Calculations on PaOF$_3$ (space group C2, No. 5) with r2SCAN+rVV10 yield a density of 7.67 g/cm³ and a cohesive energy of 6.49 eV/atom. Calculations on NaMgIrH6 (space group P3m1) with DFT-r2SCAN yield a theoretical band gap of 3.4 eV.